Computed values

r2SCAN+rVV10 and r2SCAN gives Be2(BO3)(OH)·H2O (P1, No. 1) (remark: signs depend on the cell's orientation) a piezoelectric charge coefficient d21 of 0.5 pC/N, a piezoelectric charge coefficient d22 of 0.7 pC/N, a piezoelectric charge coefficient d23 of 3.4 pC/N, a piezoelectric charge coefficient d24 of -1.2 pC/N, a piezoelectric charge coefficient d25 of 1.4 pC/N and a piezoelectric charge coefficient d26 of -1.0 pC/N.
r2SCAN + SOC gives electron transport in ordered Sr0.5Ca1.5Si (Pmc21, No. 26) (remark: The undoped crystal's own electrons and holes change the coefficient by 10 μV/K or more up to 10¹⁹ per cm³ at 900 K, and the second set's often at heavier doping and lower temperature too. Those values hang on the gap, and on giving electrons and holes the same relaxation time. r2SCAN usually makes a gap too narrow. HSE06 gives these bands a gap of 0.81 eV) a thermopower at room temperature for a doping level of 1e+18 cm⁻³ of -364 uV/K, a thermopower at room temperature for a doping level of 1e+19 cm⁻³ of -178 uV/K, a thermopower at room temperature for a doping level of 1e+20 cm⁻³ of -60 uV/K and a thermopower at room temperature for a doping level of 1e+21 cm⁻³ of -42 uV/K.
r2SCAN+U gives K2AcPuO6 (P21/c, No. 14) a first-neighbor distance r(Pu–O) of 2.01 Å, a first-neighbor distance r(Ac–O) of 2.46 Å and a first-neighbor distance r(K–O) of 2.79 Å.
r²SCAN predicts that Ba2AuGa3Al4 (P-4m2, No. 115) has a computed fundamental gap including spin–orbit effects of 0.00 eV.
r²SCAN predicts that Ca2Pd4SnSb3 (P-4m2, No. 115) has a bulk modulus B0 of 85 GPa.
r2SCAN with HSE06 band edges predicts that vanadium replacing Cu in SrCuSbOSe2 (P21/m, No. 11) (remark: further charges may be stable) has an emission linewidth at room temperature for hole capture by the +1 charge state of 0.37 eV.
GGA-PBEsol gives Mo substituting for Co in B2 CoAl (Pm-3m) (1 in 16) a density of electronic states g(E) within roughly 0.4 eV on either side of the Fermi level of 0.547 states/eV per atom.
r²SCAN gives the (10-11) surface of Fe3NiP2 (P-62m) a surface energy σ of 1.54 J/m^2.